First-principles data

UNi2Ge2 in I4/mmm by r2SCAN => density of states at the Fermi energy 0.54 per eV per atom